Calculated properties

orthorhombic Hf6TaZr (space group Amm2, #38) by HSEsol -> unit cell volume (Z = 2) 344.9 Å³
rhombohedral perovskite lanthanum gallate by hybrid DFT (HSE06) -> volume of the unit cell (hexagonal axes) 353.2 Å³, number of formula units Z 6
orthorhombic PtCuO2 (space group Pmna, #53) by DFT (r2SCAN) -> cell volume V (8 atoms) 94.24 Å³
BaAg3Ga (space group I4mm) by r2SCAN-L -> unit cell volume 245.1 Å³, number of atoms in the cell 10